Computed values

Hg2Al3InTe8 in C2 by MACE-MPA-0+D3(BJ) (machine-learned potential) → unit cell volume 923.6 Å³, number of atoms in the cell 28, volume per atom 32.98 Å³
PuGa3 in Pm-3m by HSE06 → cell volume V (Z = 1) 76.85 Å³
Ca3Rh2(SeO3)6 in R-3c by r2SCAN → unit-cell volume (hexagonal axes) 2457 Å³, number of formula units Z 6
ScCu3Ba4O9 in Pm-3n, No. 223 by r²SCAN+U → volume of the conventional unit cell (Z = 2) 502.5 Å³, volume per atom 14.78 Å³